DFT results

MgCrF6 [R-3], species: F2, start: crystal; r2SCANh; ΔE for F2 release: 2.21 eV per molecule; weight fraction released as F2 in the first step: 10 %